{"formula": "LaReBN", "sg": "P4/nmm, No. 129", "xc": "r2SCAN", "magnetic moment [μB/formula unit]": 0.00}